Computed values

With r2SCAN, we obtain for Ta$_2$HfSi$_3$C$_6$ (space group P3m1, no. 156) a cell volume V of 150.1 Å³, a number of formula units Z of 1 and a volume per atom of 12.51 Å³.
Calculations on Hf$_2$VAu (space group Imm2, no. 44) with r2SCAN yield a cell volume V (48 atoms) of 910.1 Å³.
With r2SCAN, we obtain for A15 Nb$_3$In a unit-cell volume of 149.4 Å³ and a number of atoms in the cell of 8.
Calculations on Pr3CdN (space group Pm-3m) with r2SCAN yield a conventional cell volume of 131.2 Å³, a number of atoms in the cell of 5 and a volume per atom of 26.23 Å³.
With SG4, we obtain for La$_3$SnC (space group I4mm, no. 107) a conventional cell volume (Z = 2) of 274.5 Å³.
Calculations on AlCo2Ni (space group P4/mmm) with r2SCAN yield a unit cell volume of 45.01 Å³, a number of atoms in the cell of 4 and a volume per atom of 11.25 Å³.
Calculations on BaCaS$_2$ (space group P6$_3$/mmc, no. 194) with MACE-MPA-0+D3(BJ) (machine-learned potential) yield a unit cell volume of 217.9 Å³, a number of atoms in the cell of 8 and a volume per atom of 27.23 Å³.
Calculations on Hf$_2$Ti$_3$N$_5$ (space group R-3m, no. 166) with MACE-MPA-0 (machine-learned potential) yield a unit cell volume (hexagonal axes, 30 atoms) of 314.1 Å³.
With PBEsol, we obtain for ScInSnAl (space group Pmmm, no. 47) a cell volume (4 atoms) of 83.44 Å³ and a volume per atom of 20.86 Å³.
Calculations on Pb$_4$CaO$_5$ (space group I4/m, no. 87) with MACE-MPA-0 (machine-learned potential) yield a volume of the unit cell (Z = 2) of 384.2 Å³.
With r2SCAN+SOC, we obtain for Al$_2$Ga$_2$PAs$_3$ (space group Pmm2, no. 25) a volume of the conventional unit cell of 177.5 Å³ and a number of formula units Z of 1.
With optB86b-vdW, we obtain for MgCdCl2 (space group #12) a volume of the conventional unit cell (8 atoms) of 206.9 Å³.